Calculated properties

Crystal  Space group  Method  Reflectance (450 nm) [%]  Reflectance (550 nm) [%]  Reflectance (633 nm) [%]  Reflectance (650 nm) [%]
Y2Ir3Si4  Cmce  r²SCAN  40  44  49  51
RhPd2Pt6  C2/m  r²SCAN  75  79  82  83
Hf4MnZn3  P4/mmm  r²SCAN  52  53  55  55
Rh2SnAs  P21/m  r²SCAN  49  53  55  54
SrAu6In2Al2  C2/m  r²SCAN  66  70  71  71
TiTa2W8  C2/m  r²SCAN  52  55  58  58
ThOsSi3  I4mm  r²SCAN  51  52  54  53
Ag2BiGeTe4  I-42m  r2SCAN+rVV10  37  32  34  35